Calculated properties

Formula  Space group  Functional  Result
La2GaTe  #123  r²SCAN+rVV10  La 5d PDOS at EF (states/eV/La atom) 0.77; La 4f PDOS at EF (states/eV/La atom) 0.087; Ga 4s PDOS at EF (states/eV/Ga atom) 0.010; Ga 4p PDOS at EF (states/eV/Ga atom) 1.15; Te 5s PDOS at EF (states/eV/Te atom) 0.002; Te 5p PDOS at EF (states/eV/Te atom) 0.044
Co3RhGa4  #47  r²SCAN  Co 3d PDOS at EF (states/eV/Co atom) 0.46; Rh 4d PDOS at EF (states/eV/Rh atom) 0.30; Ga 4s PDOS at EF (states/eV/Ga atom) 0.014; Ga 4p PDOS at EF (states/eV/Ga atom) 0.12